DFT results

Hf2ZrVN4 (P4mm, No. 99) / PBEsol (remark: not the ground state) / magnetic moment 0.14 μB/atom
CuBe2BS4 (I-4, No. 82) / HSE06 / magnetic moment 0.00 μB/atom